r2SCAN meta-GGA run on Sc6Fe5Al7 (P63/mcm) finished: net magnetization = 0.00 μ_B/atom